DFT results

BaMg3Ga2Ge2O10Cl2 (C2), carriers: electrons by HSE06 → electron mass in HSE06, in the lightest direction 0.36 mₑ, electron mass in HSE06, in the heaviest direction 0.41 mₑ, assured density-of-states mass of the electrons in HSE06 0.37 mₑ, complexity factor of the electrons in HSE06 1, assured complexity factor of the electrons in HSE06 1, least vertical distance from the electrons' band to the next, near its edge, in HSE06 1.43 eV